Q: What does DFT (r2SCAN) give for CaPdSb2O6 (R3, No. 146)?
A: The Poisson's ratio (Voigt–Reuss–Hill average) is 0.315, the longitudinal wave velocity of the polycrystalline aggregate is 3.733 km/s, the shear sound speed (polycrystalline) is 1.939 km/s and the θD^el is 260.5 K.

Task: estimate the DFT-PBEsol result for Hf4O (Pm-3m).
Answer: Poisson's ratio (Voigt–Reuss–Hill average) 0.261, longitudinal wave velocity of the polycrystalline aggregate 4.401 km/s, shear sound speed (polycrystalline) 2.503 km/s and θD^el 319.0 K

Task: estimate the DFT (LDA) result for Ba2SrMoO6 (Fm-3m, No. 225).
Answer: Poisson's ratio (Voigt–Reuss–Hill average) 0.342

Task: estimate the DFT (r2SCAN) result for Rb3RhH6 (Fm-3m).
Answer: Poisson's ratio (Voigt–Reuss–Hill average) 0.246, longitudinal wave velocity of the polycrystalline aggregate 3.535 km/s, shear sound speed (polycrystalline) 2.051 km/s and θD^el 266.6 K

Task: estimate the DFT (r2SCAN) result for cubic potassium metatantalate (starting from the Pm-3m structure).
Answer: Poisson's ratio (Voigt–Reuss–Hill average) 0.236, longitudinal wave velocity of the polycrystalline aggregate 7.480 km/s, shear sound speed (polycrystalline) 4.399 km/s and θD^el 621.2 K
Measurements on it find a Poisson's ratio of 0.27 and a Debye temperature of 594 K (cubic perovskite, from elastic constants, low-temperature limit).

Task: estimate the DFT-PBEsol result for Zr2AgIn (Pmmm, No. 47).
Answer: Poisson's ratio (Voigt–Reuss–Hill average) 0.320, longitudinal wave velocity of the polycrystalline aggregate 4.528 km/s, shear sound speed (polycrystalline) 2.329 km/s and θD^el 285.4 K